[r2SCAN with spin–orbit coupling] luzonite-type In3GaAs4 (P-43m), holes (remark: The undoped crystal's own electrons and holes change the coefficient by 10 μV/K or more up to 10¹⁸ per cm³ at 300 K, up to 10¹⁹ at 600 K and up to 10¹⁹ at 900 K, and the second set's often at heavier doping and lower temperature too. Those values, of which some even have their sign reversed, hang on the gap, and on giving electrons and holes the same relaxation time. r2SCAN usually makes a gap too narrow. HSE06 gives these bands a gap of 0.48 eV): highest power factor over relaxation time (300 K) = 8.3 ×10¹⁰ W/(m K² s), highest power factor over relaxation time (600 K) = 30 ×10¹⁰ W/(m K² s), highest power factor over relaxation time (900 K) = 60 ×10¹⁰ W/(m K² s)
[HSE06 with spin–orbit coupling] perovskite SrTaO₂N (I4/mcm), holes in the valence band: highest power factor over relaxation time (300 K) = 15 ×10¹⁰ W/(m K² s), highest power factor over relaxation time (600 K) = 46 ×10¹⁰ W/(m K² s), highest power factor over relaxation time (900 K) = 82 ×10¹⁰ W/(m K² s)
[HSE06 with spin–orbit coupling] Zn2SnGeP4 (I-4), electrons: highest power factor over relaxation time (with a coefficient of at least 100 microvolt per K, 300 K) = 17 ×10¹⁰ W/(m K² s)
[r2SCAN with spin–orbit coupling] Pb₃GeO₅ (P2₁), conduction electrons: highest power factor over relaxation time (300 K) = 4.9 ×10¹⁰ W/(m K² s), highest power factor over relaxation time (600 K) = 14 ×10¹⁰ W/(m K² s), highest power factor over relaxation time (900 K) = 23 ×10¹⁰ W/(m K² s)
[r2SCAN with spin–orbit coupling] montroydite (HgO), conduction electrons: highest power factor over relaxation time (300 K) = 11 ×10¹⁰ W/(m K² s), highest power factor over relaxation time (600 K) = 26 ×10¹⁰ W/(m K² s), highest power factor over relaxation time (900 K) = 41 ×10¹⁰ W/(m K² s)
[HSE06 with spin–orbit coupling] SrGaSbO (P6₃mc), holes in the valence band: highest power factor over relaxation time (300 K) = 5.0 ×10¹⁰ W/(m K² s), highest power factor over relaxation time (600 K) = 12 ×10¹⁰ W/(m K² s), highest power factor over relaxation time (900 K) = 23 ×10¹⁰ W/(m K² s)
[HSE06 with spin–orbit coupling] rock salt PbSe, holes in the valence band: highest power factor over relaxation time (with a coefficient of at least 100 microvolt per K, 300 K) = 3.8 ×10¹⁰ W/(m K² s), highest power factor over relaxation time (with a coefficient of at least 100 microvolt per K, 600 K) = 79 ×10¹⁰ W/(m K² s)
[HSE06 hybrid DFT] DyMoB4 (Pbam), holes: highest power factor over relaxation time (300 K) = 18 ×10¹⁰ W/(m K² s), highest power factor over relaxation time (600 K) = 31 ×10¹⁰ W/(m K² s), highest power factor over relaxation time (900 K) = 42 ×10¹⁰ W/(m K² s)
[HSE06 with spin–orbit coupling] SrAg₂SnS₄ (I222), holes in the valence band: highest power factor over relaxation time (300 K) = 3.1 ×10¹⁰ W/(m K² s), highest power factor over relaxation time (600 K) = 8.5 ×10¹⁰ W/(m K² s), highest power factor over relaxation time (900 K) = 15 ×10¹⁰ W/(m K² s)
[HSE06 with spin–orbit coupling] CuHg2AlSe4 (I-4), holes: highest power factor over relaxation time (300 K) = 11 ×10¹⁰ W/(m K² s), highest power factor over relaxation time (600 K) = 37 ×10¹⁰ W/(m K² s), highest power factor over relaxation time (900 K) = 63 ×10¹⁰ W/(m K² s)
[HSE06 with spin–orbit coupling] CaLaNS (R3m), conduction electrons: highest power factor over relaxation time (300 K) = 14 ×10¹⁰ W/(m K² s), highest power factor over relaxation time (600 K) = 39 ×10¹⁰ W/(m K² s), highest power factor over relaxation time (900 K) = 67 ×10¹⁰ W/(m K² s)
[HSE06 with spin–orbit coupling] SrSbSe₂F (P4/nmm), holes in the valence band: highest power factor over relaxation time (300 K) = 9.4 ×10¹⁰ W/(m K² s), highest power factor over relaxation time (600 K) = 17 ×10¹⁰ W/(m K² s), highest power factor over relaxation time (900 K) = 44 ×10¹⁰ W/(m K² s)